According to SG4, Ca2AlTaO6 (Fm-3m) has an elastic constant C44 of 103.7 GPa, a Poisson's ratio (Voigt–Reuss–Hill average) of 0.256, a polycrystalline P-wave velocity of 7.684 km s⁻¹, a shear sound speed (polycrystalline) of 4.404 km s⁻¹ and a Debye temperature from elastic constants of 649.7 K.
According to PET-OMAD-S (machine-learned potential), KNaMg₂As₂ (#99) has an elastic constant C44 of 11.30 GPa, a Poisson's ratio (Voigt–Reuss–Hill average) of 0.262, a polycrystalline P-wave velocity of 4.218 km s⁻¹, a shear sound speed (polycrystalline) of 2.396 km s⁻¹ and a Debye temperature from elastic constants of 272.2 K.